B1 MgO by B3LYP → T_D 928 K [measured: Debye temperature 946 K (calorimetric, low-temperature limit)]
Fe3Ni4 [Immm] by r2SCAN → ε′(633 nm) -4.3, absorptive part ε_2 of the complex permittivity for 633 nm light 28
Ag3AsS4 [Pmn21] by HSE06 with spin–orbit coupling → intrinsic a-axis thermopower at 900 K -454 μV K⁻¹, Seebeck coefficient S_b of the undoped material at 900 K -714 μV K⁻¹, undoped c-axis Seebeck coefficient at 900 K -744 μV K⁻¹
Ti3Mn4Si4 [Immm] by r2SCAN → electronic DOS at the Fermi energy 0.38 per eV per atom
NbRhIrPt [Pmmm] by r2SCAN → ε_2^inter(0.5 eV) 18, ε_2^inter(0.75 eV) 33, ε_2^inter(1 eV) 41, ε_2^inter(1.25 eV) 36, ε_2^inter(1.5 eV) 33, ε_2^inter(2 eV) 44
C13H11BF2N2O [P-1] by r2SCAN+rVV10 → formation energy -0.4 eV/atom
ZrPd7As2 [I4/mmm] by r2SCAN → unscreened plasma energy of the conduction electrons 3.72 eV, smallest eigenvalue of the unscreened plasma frequency tensor 3.00 eV, absorptance averaged over the solar spectrum in the opaque limit 45 %, fraction of daylight transmitted by a 10-nm-thick film 18 %, bandwidth of hyperbolic dispersion 0.00 eV, average interband ε₂ between 800 and 2500 nm 21
Rb2NaCuBr5 [Cmc21] by r2SCAN+U+rVV10 → mean Bader atomic volume of rubidium 27.6 Å3, mean Bader atomic volume of sodium 9.8 Å3, mean Bader atomic volume of copper 14.3 Å3, mean Bader atomic volume of bromine 42.0 Å3